Within PBE+D3(BJ), As₂Te₃ [C2/m] is found to have a volume of the unit cell (Z = 4) of 548.4 Å³ and a volume per atom of 27.42 Å³.
GaSi₁₁ [Cm] was studied in PET-MAD-S 1.6 (machine-learned potential), where its volume of the unit cell (Z = 2) equals 372.6 Å³.
Within GGA-PBEsol, Ir₂CoZn [I4̄m2] is found to have a volume of the unit cell (8 atoms) of 102.3 Å³ and a volume per atom of 12.79 Å³.
Fe₃CoAu₂ [P3m1] was studied in GGA-PBEsol, where its volume of the unit cell (Z = 1) equals 81.02 Å³ and its volume per atom equals 13.50 Å³.
Hf₂Pb₂B [P3̄m1] was studied in r2SCAN meta-GGA, where its volume of the unit cell (Z = 1) equals 109.2 Å³.
Within r2SCAN+rVV10, YAlSe₃ [Cm] is found to have a volume of the unit cell (20 atoms) of 552.6 Å³ and a volume per atom of 27.63 Å³.
Ba6Al4(B6O13)(B6O14)(BO3)2 [P-1] was studied in r2SCANh, where its volume of the unit cell (114 atoms) equals 1424 Å³.
Within SevenNet-0 (machine-learned potential), layered LiTiO₂ is found to have a volume of the unit cell (hexagonal axes, Z = 3) of 110.6 Å³.